Simulation summary

r²SCAN gives CNSnTi3 (space group P-3m1) a DOS at EF of 0.46 per eV per atom.
r²SCAN gives C4Nb2Ti3 (space group C2/m) a DOS at EF of 0.31 per eV per atom.
r²SCAN gives NiSc2Si (space group Amm2) a DOS at EF of 0.52 per eV per atom.
r²SCAN predicts that CaCu2Pd3 (space group P6/mmm) has a DOS at EF of 0.37 per eV per atom.